Simulation summary

Task: estimate the rev-vdW-DF2 result for BaClI (C2/m).
Answer: average Ba-site bond length (6 nearest neighbors) 3.297 angstrom